Computed values

Within PET-OMat-S (machine-learned potential), BaNiSi (space group P213) is found to have a unit cell volume (12 atoms) of 276.5 Å³ and a volume per atom of 23.05 Å³. Within DFT-r2SCAN, MgZrGaAl (space group Pmmm, No. 47) is found to have a unit cell volume (4 atoms) of 72.00 Å³. Mn₃Co₃Pt₂ (space group P4mm, No. 99) was studied in MACE-MPA-0 (machine-learned potential) (remark: not the ground state), where its unit cell volume (8 atoms) equals 104.9 Å³. Within DFT-r2SCAN, Hf₃B₄ (space group Immm, No. 71) is found to have a unit cell volume of 162.4 Å³, a number of atoms in the cell of 14 and a volume per atom of 11.60 Å³. MgZnSnSiO₆ (space group R3, No. 146) was studied in rigid-ion Morse (force field), where its unit cell volume (hexagonal axes) equals 306.9 Å³, its number of atoms in the cell equals 30 and its volume per atom equals 10.23 Å³. Within EAM (force field), Zr3Au (space group P4/mmm) (remark: doubtful: it relaxed to a cell whose proportions differ from the given one's by over 8%) is found to have a unit cell volume (Z = 1) of 90.05 Å³. YNi₂Au₃ (space group Imm2, No. 44) was studied in DFT-r2SCAN, where its unit cell volume (Z = 2) equals 198.1 Å³. Within DFT-r2SCAN, CaHg₂Sb₂ (space group I4₁/amd, No. 141) is found to have a unit cell volume (20 atoms) of 650.4 Å³. CeCrOsO₆ (space group P312, No. 149) was studied in r2SCAN+U, where its unit cell volume equals 110.9 Å³, its number of formula units Z equals 1 and its volume per atom equals 12.32 Å³. SiSn (space group I4̄m2, No. 119) was studied in GFN1-xTB (tight binding), where its unit cell volume equals 75.62 Å³ and its number of atoms in the cell equals 4. Within DFT-PBEsol, MgAg₂GeTe₄ (space group Ama2, No. 40) is found to have a unit cell volume of 994.4 Å³, a number of atoms in the cell of 32 and a volume per atom of 31.07 Å³. Within PET-OMat-S (machine-learned potential), VNbC₂ (space group R3̄m, No. 166) is found to have a unit cell volume (hexagonal axes, 24 atoms) of 245.9 Å³. FeIr₄Al₃ (space group I4₁/amd, No. 141) was studied in DFT-r2SCAN, where its unit cell volume equals 431.0 Å³ and its number of formula units Z equals 4. Pt₃Si₂ (space group Cmcm, No. 63) was studied in DFT-r2SCAN, where its unit cell volume equals 299.8 Å³ and its number of formula units Z equals 4. Sc8RuPd5CuHg (space group P4/nmm) was studied in DFT-r2SCAN, where its unit cell volume equals 577.0 Å³ and its number of formula units Z equals 2. Within MACE-MPA-0 (machine-learned potential), RbYS₂ (space group R3̄m, No. 166) is found to have a unit cell volume (hexagonal axes) of 334.7 Å³ and a number of atoms in the cell of 12. Within PET-OMAD-S (machine-learned potential), Hf₃Zr₅C₂N₆ (space group Pm, No. 6) is found to have a unit cell volume of 189.8 Å³ and a number of atoms in the cell of 16. Ti5Si3 (space group P63/mcm) was studied in PET-OMat-S (machine-learned potential), where its unit cell volume equals 247.7 Å³ and its number of atoms in the cell equals 16. CuPt-ordered InAlP₂ (space group R3m, No. 160) was studied in BEEF-vdW, where its unit cell volume (hexagonal axes, 12 atoms) equals 283.3 Å³. HfCuSn (space group P6₃mc, No. 186) was studied in DFT-PBEsol, where its unit cell volume equals 107.6 Å³, its number of formula units Z equals 2 and its volume per atom equals 17.94 Å³. Within PET-OMat-S (machine-learned potential), manganese metagermanate (MnGeO₃) (space group R3c, No. 161) is found to have a unit cell volume (hexagonal axes) of 311.3 Å³ and a number of formula units Z of 6. Sc3RhPt3 (space group R-3) was studied in DFT-r2SCAN, where its unit cell volume (hexagonal axes) equals 719.9 Å³ and its number of formula units Z equals 6. CaMoAsO₆ (space group P312, No. 149) was studied in DFT-HSE06, where its unit cell volume equals 111.2 Å³ and its number of formula units Z equals 1. Within DFT-r2SCAN, YbCuSb (space group P6₃/mmc, No. 194) is found to have a unit cell volume of 133.9 Å³ and a number of atoms in the cell of 6.